Calculated properties

Task: estimate the r2SCAN+D3(BJ) result for SnGe3S8 in C2/m.
Answer: mean distance from the Ge site to its 6 nearest neighbours 2.422 Å